Simulation summary

Calculations on ZrS2 in R-3m with vdW-DF-cx yield a calculated electronic band gap of 0.91 eV. In experiments on ZrS2 (P-3m1), the band gap is 1.7 eV.
Calculations on S on F's site in NH4CsF2 in Pnma (site 4c at 0.26 0.25 0.5) with HSE06 hybrid DFT (remark: further charges may be stable) yield a transition level ε(+1/+3) measured from the VBM of 2.36 eV, a transition level ε(+1/+3) measured down from the CBM of 5.35 eV, a transition level ε(0/+1) measured from the VBM of 3.36 eV, a transition level ε(0/+1) measured down from the CBM of 4.36 eV, a transition level ε(−1/0) measured from the VBM of 4.35 eV and a transition level ε(−1/0) measured down from the CBM of 3.37 eV.
Calculations on a substitutional Li impurity at the Mg site in MgSeO3 in Pnma with DD-RSH-CAM (remark: further charges may be stable) yield a transition level ε(−1/0) measured from the VBM of 1.30 eV and a transition level ε(−1/0) measured down from the CBM of 5.80 eV.
Calculations on Cs2MoAs2O9 in P-1 with r2SCAN meta-GGA yield a shortest As–O bond length of 1.64 Å, a shortest Mo–O bond length of 1.71 Å and a shortest Cs–O bond length of 2.99 Å.